ScMn₄Ni₅Sn₅ (R3m) was studied in DFT (PBE), where its unit cell volume (hexagonal axes, Z = 3) equals 785.7 Å³.

Ti₃GaO (Cmcm) was studied in DFT (r2SCAN), where its unit cell volume (Z = 4) equals 268.4 Å³.

Sc₃Ni₈Pd (R3m) was studied in DFT (r2SCAN), where its unit cell volume (hexagonal axes) equals 469.1 Å³, its number of formula units Z equals 3 and its volume per atom equals 13.03 Å³.

LiPdCu (Imma) was studied in SevenNet-0 (machine-learned potential), where its unit cell volume (Z = 4) equals 185.6 Å³.

Ge₃Sn (P3m1) was studied in DFT (PBEsol), where its unit cell volume equals 102.7 Å³ and its number of formula units Z equals 1.

LaHfNbO6 (P-31c) was studied in vdW-DF3-opt1, where its unit cell volume equals 254.7 Å³ and its number of formula units Z equals 2.

HfW₂MoSi₄ (Pm) was studied in DFT (r2SCAN), where its unit cell volume equals 118.0 Å³ and its number of formula units Z equals 1.

Within MACE-MPA-0 (machine-learned potential), BiTaS4 (Cmmm) is found to have a unit cell volume of 296.7 Å³, a number of formula units Z of 2 and a volume per atom of 24.73 Å³.

Within DFT (r2SCAN), Cs₃BaZrSbTe₃ (P2₁/c) is found to have a unit cell volume of 1836 Å³ and a number of formula units Z of 4.

vanadium(III) oxyfluoride (P1) was studied in hybrid DFT (HSE06), where its unit cell volume (9 atoms) equals 97.20 Å³.

Within DFT (r2SCAN), Ba3Ti4F18 (P-1) is found to have a unit cell volume (Z = 1) of 416.8 Å³.

WPd₄ (I4/m) was studied in DFT (PBEsol), where its unit cell volume equals 145.3 Å³ and its number of atoms in the cell equals 10.

Within DFT (PBEsol), CaCu₃Si (I4mm) is found to have a unit cell volume of 158.7 Å³, a number of atoms in the cell of 10 and a volume per atom of 15.87 Å³.

NbW₆Mo (Cmmm) was studied in DFT (r2SCAN), where its unit cell volume (16 atoms) equals 257.4 Å³ and its volume per atom equals 16.09 Å³.

Zr₂BiAs₃S₁₂ (Pm) was studied in DFT (PBE), where its unit cell volume equals 568.3 Å³ and its number of formula units Z equals 1.

ordered Zr₀.₅Ti₀.₅N (P6̄m2) was studied in PET-OMat-S (machine-learned potential), where its unit cell volume (4 atoms) equals 43.65 Å³.

Within DFT (r2SCAN), Ti₂Sn₃C₅ (P3m1) is found to have a unit cell volume (Z = 1) of 147.0 Å³.

Within DFT (r2SCAN), TiSi (Cmcm) is found to have a unit cell volume of 118.0 Å³, a number of formula units Z of 4 and a volume per atom of 14.75 Å³.

Sc₂BiSbTe₆ (Cm) was studied in rVV10, where its unit cell volume equals 654.2 Å³ and its number of formula units Z equals 2.

Within DFT (r2SCAN), Cs₅Ge₃ (P1) is found to have a unit cell volume of 1992 Å³ and a number of atoms in the cell of 32.

Within MACE-MPA-0 (machine-learned potential), Ba₂InBiO₆ (R3̄) is found to have a unit cell volume (hexagonal axes) of 475.6 Å³, a number of atoms in the cell of 30 and a volume per atom of 15.85 Å³.

Within DFT (r2SCAN), ThInPo (P3̄m1) is found to have a unit cell volume (6 atoms) of 217.9 Å³ and a volume per atom of 36.31 Å³.

Within PET-MAD-S 1.6 (machine-learned potential), ordered Rb₁.₅K₀.₅Te (P4̄m2) is found to have a unit cell volume (6 atoms) of 300.3 Å³ and a volume per atom of 50.05 Å³.

Within DFT (r2SCAN), UIrGa (P-62m) is found to have a unit cell volume of 170.3 Å³ and a number of atoms in the cell of 9.